DFT results

Formula, Space group, Functional, Unit cell volume [Å³], Number of formula units Z
AlAg, I4_1/amd, EAM (force field), 134.1, 4
villiaumite (NaF), -, PET-MAD-S 1.6 (machine-learned potential), 97.17, 4